Calculations on cubic CaAgZnAl (F-43m) with r2SCAN meta-GGA yield a cell volume V of 306.4 Å³ and a number of formula units Z of 4.

With HISS, we obtain for hexagonal titanium arsenide (P-6m2) a cell volume V (2 atoms) of 34.35 Å³.

Calculations on rhombohedral InGa₄PAs₄ (R3m) with HSE06 hybrid DFT yield a volume of the conventional unit cell (hexagonal axes, 30 atoms) of 704.5 Å³.

With PET-OMat-S (machine-learned potential), we obtain for Fe2Co3Ni3 (P-4m2) a volume of the unit cell (8 atoms) of 87.95 Å³.